Crystal	Space group	Theory	Remark	Result	lab value
Sr4AuZn3	P4/mmm	r2SCAN, harmonic	-	vibrational entropy at 298 K by r2SCAN 392.0 J/(mol K); highest phonon at Γ without the LO shift by r2SCAN 126 cm⁻¹; most imaginary phonon (negative, or 0 if there is none) by r2SCAN 0 cm⁻¹; lowest optical phonon at Γ (negative if imaginary) by r2SCAN 40 cm⁻¹; mean phonon frequency by r2SCAN 85 cm⁻¹; zero-point energy by r2SCAN 15.8 meV per atom	-
orthorhombic La$_2$CoPt	#38	DFT (r2SCAN)	-	energy above hull 132 meV/atom; cohesive energy 5.12 eV/atom; states at Fermi level 0.58 per eV per atom; unenhanced Sommerfeld coefficient 5.48 mJ/(mol K²); density 9.13 g/cm³; formation energy with spin-orbit coupling -0.540 eV/atom	-
rhombohedral Mg$_2$Zn$_3$Al	#166	DFT (r2SCAN)	-	energy above hull 27 meV/atom; cohesive energy 2.00 eV/atom; states at Fermi level 0.31 per eV per atom; unenhanced Sommerfeld coefficient 4.32 mJ/(mol K²); density 4.52 g/cm³	-
cubic NbRhIrCu	#216	DFT (r2SCAN)	-	energy above hull 54 meV/atom; cohesive energy 6.12 eV/atom; states at Fermi level 0.18 per eV per atom; unenhanced Sommerfeld coefficient 1.68 mJ/(mol K²); density 13.03 g/cm³; formation energy with spin-orbit coupling -0.397 eV/atom	-
a-Ni$_{24}$Zr$_{76}$	-	DFT (r2SCAN)	a learned potential made the glass	states at Fermi level 1 per eV per atom; bare Sommerfeld coefficient 2.9 ×10⁻⁴ k_B/K per atom	-
orthorhombic CaLaAgTe$_2$Se	#63	r2SCAN+rVV10	-	isochoric heat capacity (50 K) 76.8 J/(mol K); isochoric heat capacity (100 K) 122.4 J/(mol K); isochoric heat capacity (200 K) 142.2 J/(mol K); isochoric heat capacity (298 K) 145.8 J/(mol K); isochoric heat capacity (600 K) 148.8 J/(mol K); isochoric heat capacity (1000 K) 149.4 J/(mol K)	-
trigonal CuBeAlO$_3$	#156	r2SCAN, harmonic	-	ratio of the lowest phonon gap's upper edge to its lower (1 if there is no gap) by r2SCAN 1; zero-point energy by r2SCAN 90.1 meV per atom; vibrational entropy at 298 K by r2SCAN 76.8 J/(mol K)	-
AcTe3	Cmcm	r2SCAN+rVV10, harmonic, at constant volume	-	harmonic heat capacity at 298 K by r2SCAN 98.0 J/(mol K)	-
tetragonal CaZr(AsO$_4$)$_2$	#119	DFT (r2SCAN)	-	isochoric heat capacity (50 K) 26 J/(mol K); isochoric heat capacity (100 K) 88 J/(mol K); isochoric heat capacity (200 K) 172 J/(mol K); isochoric heat capacity (298 K) 217 J/(mol K); isochoric heat capacity (600 K) 270 J/(mol K); isochoric heat capacity (1000 K) 288 J/(mol K)	-
Pd7Cu	Fm-3m	DFT (r2SCAN)	-	energy above hull 0.0 meV/atom; cohesive energy 4.10 eV/atom; states at Fermi level 1.20 per eV per atom; unenhanced Sommerfeld coefficient 22.72 mJ/(mol K²); density 11.53 g/cm³	-
tetragonal AgGa$_2$Se$_4$	#82	r2SCAN+rVV10	-	energy above hull 84 meV/atom; cohesive energy 3.32 eV/atom; states at Fermi level 0.75 per eV per atom; unenhanced Sommerfeld coefficient 12.39 mJ/(mol K²); density 5.37 g/cm³	-
cubic GaAl$_3$N$_4$	#215	first-order quasi-harmonic phonons in HSE06 (with r2SCAN's k-mesh correction)	-	mean linear thermal expansion at 300 K by HSE06 3.1 10⁻⁶/K; mean linear thermal expansion from 300 to 1000 K by HSE06 4.9 10⁻⁶/K; mean Grüneisen parameter at 300 K by HSE06 0.79; thermal pressure coefficient at 300 K by HSE06 1.90 MPa/K; Reuss bulk modulus at 300 K by HSE06 203.1 GPa; heat capacity at constant pressure at 300 K by HSE06 124.8 J/(mol K)	-
tetragonal Tb$_2$CoGa$_8$	#123	DFT (r2SCAN)	-	energy above hull 18 meV/atom; states at Fermi level 0.32 per eV per atom; unenhanced Sommerfeld coefficient 8.4 mJ/(mol K²); density 7.96 g/cm³	-
tetragonal HfZrCo$_2$Ni$_2$In$_2$	#115	PBEsol+DMFT	-	electronic heat capacity coefficient γ 36.328 mJ/(mol K²)	-
tetragonal MgHgSn$_2$As$_4$	#82	r2SCAN+rVV10	-	isochoric heat capacity (50 K) 73.6 J/(mol K); isochoric heat capacity (100 K) 132.0 J/(mol K); isochoric heat capacity (200 K) 176.0 J/(mol K); isochoric heat capacity (298 K) 188.0 J/(mol K); isochoric heat capacity (600 K) 196.8 J/(mol K); isochoric heat capacity (1000 K) 198.4 J/(mol K)	-
beta-MoB	Cmcm	PBEsol+DMFT	-	electronic heat capacity coefficient γ 2.302 mJ/(mol K²)	MoB (phase not stated): Sommerfeld coefficient 2.32 mJ/(mol K²)